cubic Cu3FeS4 [P-43m, #215] | SevenNet-l3i5 (machine-learned potential) | unit cell volume 153.6 Å³ | number of formula units Z 1 | volume per atom 19.20 Å³
Ta2CSe [Imm2] | PBEsol | unit cell volume 113.4 Å³ | number of atoms in the cell 8
FeB-type manganese monoboride | r2SCAN | unit cell volume (8 atoms) 66.56 Å³ | volume per atom 8.320 Å³
rock salt bismuth monoselenide | PET-OMat-S (machine-learned potential) | unit cell volume 232.0 Å³ | number of atoms in the cell 8
beta-NbPt3 | PBE | unit cell volume 255.0 Å³ | number of atoms in the cell 16
cubic Ca3Cd [Pm-3m, #221] | PBEsol | unit cell volume 130.3 Å³ | number of atoms in the cell 4
monoclinic BaPbCdO2Br2 [Cm, #8] | r2SCAN | unit cell volume 346.9 Å³ | number of atoms in the cell 14 | volume per atom 24.78 Å³
hexagonal LaNi2Ga [P6_3/mmc, #194] | r²SCAN-L | unit cell volume (8 atoms) 146.3 Å³ | volume per atom 18.29 Å³
alpha-PbO [P4/nmm] | r²SCAN+rVV10 | unit cell volume (Z = 2) 79.32 Å³
monoclinic InAlTe3 [Cc, #9] | HSE06 | unit cell volume 698.6 Å³ | number of atoms in the cell 20
face-centered cubic palladium | PBE | unit cell volume (4 atoms) 61.20 Å³ | volume per atom 15.30 Å³
Zn3BiClI2 [Pm] | r2SCAN | unit cell volume (7 atoms) 230.8 Å³